Computed values

hexagonal AsLiRa (P6$_3$/mmc) / HSE / theoretical E$_{gap}$: 1.30 eV
NiAg3In2 (P-3m1) / r²SCAN / lowest zone-center optical phonon frequency (negative if imaginary): 46.08 1/cm